First-principles data

Calculations on trigonal CrYSeO$_{6}$ in P$\bar{3}$1c (T = 300 K) with r2SCAN+U yield a 50% thermal conductivity accumulation frequency of 91 cm⁻¹ and a 90% thermal conductivity accumulation frequency of 253 cm⁻¹.
Calculations on rhombohedral Sr$_{6}$YCrB$_{6}$O$_{18}$ in R$\bar{3}$ (T = 600 K) with r2SCAN+U yield a 50% thermal conductivity accumulation frequency of 55 cm⁻¹ and a 90% thermal conductivity accumulation frequency of 157 cm⁻¹.
Calculations on cubic ZrCa$_{6}$Se$_{8}$ in Fm$\bar{3}$m (T = 600 K) with r2SCAN+rVV10 yield a 50% thermal conductivity accumulation frequency of 55 cm⁻¹ and a 90% thermal conductivity accumulation frequency of 143 cm⁻¹.
With r2SCAN+U, we obtain for tetragonal FeBa$_{2}$O$_{3}$F in P4/nmm (T = 300 K) a 50% thermal conductivity accumulation frequency of 56 cm⁻¹ and a 90% thermal conductivity accumulation frequency of 271 cm⁻¹.
Calculations on rhombohedral MgPtB$_{2}$O$_{6}$ in R$\bar{3}$ (T = 600 K) with r2SCAN yield a 50% thermal conductivity accumulation frequency of 98 cm⁻¹ and a 90% thermal conductivity accumulation frequency of 244 cm⁻¹.
Calculations on rhombohedral MoCrO$_{3}$ in R$\bar{3}$ (T = 600 K) with r2SCAN+U yield a 50% thermal conductivity accumulation frequency of 80 cm⁻¹ and a 90% thermal conductivity accumulation frequency of 184 cm⁻¹.
Calculations on rhombohedral CrSiSe$_{3}$ in R$\bar{3}$ (T = 300 K) with r2SCAN+rVV10 yield a 50% thermal conductivity accumulation frequency of 54 cm⁻¹ and a 90% thermal conductivity accumulation frequency of 98 cm⁻¹.
With r2SCAN, we obtain for Ti3Pt4Bi2Sb2 in I-42m (at 600 K) a 50% thermal conductivity accumulation frequency of 37 cm⁻¹ and a 90% thermal conductivity accumulation frequency of 79 cm⁻¹.
With r2SCAN, we obtain for α-Hf$_{2}$O$_{9}$P$_{2}$ (T = 600 K) a 50% thermal conductivity accumulation frequency of 63 cm⁻¹ and a 90% thermal conductivity accumulation frequency of 174 cm⁻¹.
Calculations on tetragonal TaO$_{2}$ in I4$_{1}$/a (T = 300 K) with r2SCAN yield a 50% thermal conductivity accumulation frequency of 65 cm⁻¹ and a 90% thermal conductivity accumulation frequency of 212 cm⁻¹.
Calculations on moganite (SiO2) in C2/c (at 300 K) with r2SCAN yield a 50% thermal conductivity accumulation frequency of 85 cm⁻¹ and a 90% thermal conductivity accumulation frequency of 419 cm⁻¹.
Calculations on triclinic SrSi$_{7}$P$_{10}$ in P1 (T = 300 K) with r2SCAN yield a 50% thermal conductivity accumulation frequency of 86 cm⁻¹ and a 90% thermal conductivity accumulation frequency of 242 cm⁻¹.